First-principles data

According to r2SCAN, Pd11Ag24As (Cm) has a density of 10.73 g/cm³, an energy above competing phases of 42 meV/atom, a cohesive energy of 3.31 eV/atom and a states at Fermi level of 0.28 per eV per atom.
According to r2SCAN, a neutral missing Pd atom in Ti4VPd (C2/m) (Pd-rich) has a formation energy of 2.88 eV.
According to HSE06, a native S interstitial in Ge2SiS4 (P2_1/c) has a transition level above valence band (+2/0) of 0.35 eV, a transition level below conduction band (+2/0) of 2.69 eV, a transition level above valence band (0/-2) of 2.03 eV and a transition level below conduction band (0/-2) of 1.01 eV.
At the PBEsol level, HfIrSn (F-43m) (remark: without LO-TO splitting) shows a highest zone-center phonon frequency of 159 cm⁻¹.
According to PET-OMat-S (machine-learned potential), Sn2CGe (P6_3mc) (biaxially strained by -2.4% in the (10-10) plane) has a volume of 22.2 Å³ per atom.
According to r2SCAN+U, Cu3Mg2O5 (Cmmm) has a net magnetic moment of 0.00 μB per atom.
At the r2SCAN+rVV10 level, La6Sn2BiTe3 (C2/m) shows a plasma frequency of 2.57 eV, a rms Fermi velocity of 6.00 ×10⁵ m/s, a resistivity times mean free path of 46.0 ×10⁻¹⁶ Ω m², a lowest plasma frequency of 2.23 eV, a highest plasma frequency of 2.78 eV and a resistivity times mean free path along best axis of 40.4 ×10⁻¹⁶ Ω m².
At the r2SCAN level, MgNiRh (Imma) shows a states at the Fermi level per eV per atom of its element (Ni 3d) of 0.86 and a states at the Fermi level per eV per atom of its element (Rh 4d) of 0.81.